First-principles data

Q: What does r²SCAN+rVV10 give for Tl2PoBr6 in No. 14?
A: The electric field gradient V_zz at Tl is -3.36 ×10²¹ V/m², the η_Q(Tl) is 0.80, the electric field gradient V_zz at Po is -1.53 ×10²¹ V/m² and the η_Q(Po) is 0.94.

Task: estimate the GGA-PBEsol result for GaZr3C2Sb in No. 160.
Answer: magnetization M 0.00 Bohr magnetons per atom

Q: What does r²SCAN give for V5Si3 deposited on Si(110), with segregated H?
A: The interfacial energy γ is 1.58 J/m^2.

Task: estimate the r²SCAN+rVV10 result for NbKRbBr6 in No. 163.
Answer: magnetic moment on the niobium atom 0.70 μB